r²SCAN+U run on EuIr2Al2 in P4/nmm finished: valence energy difference E(3+) − E(2+) = 0.27 eV per ion, volume reduction of the trivalent state relative to the divalent state = 2.9 %